[r²SCAN+rVV10] monoclinic niobium oxide dibromide in #5, gap: HSE06, wavelength: 589, thickness: 500: computed Kane energy of the transition across the least direct gap = 0.00 eV
[r²SCAN+rVV10] Rb2AgScCl6 in Fm-3m: computed Kane energy of the transition across the least direct gap = 0.28 eV
[DFT-r2SCAN] monoclinic Ga2B3P5O20 in #5, gap: HSE06, wavelength: 589, thickness: 500: computed Kane energy of the transition across the least direct gap = 0.08 eV
[DFT-r2SCAN] BCN in Amm2, gap: HSE06, wavelength: 589, thickness: 500: computed Kane energy of the transition across the least direct gap = 2.85 eV
[r²SCAN+rVV10] tetragonal CuBaTeF in #129: computed Kane energy of the transition across the least direct gap = 0.00 eV
[r²SCAN+rVV10] orthorhombic SnNBr in #59: computed Kane energy of the transition across the least direct gap = 0.88 eV, computed height of the onset of absorption above the band gap = 0.77 eV
[DFT-r2SCAN] orthorhombic ZrCdCs2Se4 in #70: computed Kane energy of the transition across the least direct gap = 0.01 eV
[DFT-r2SCAN] orthorhombic SnHfS3 in #62, gap: G0W0, wavelength: 589, thickness: 500: computed Kane energy of the transition across the least direct gap = 0.06 eV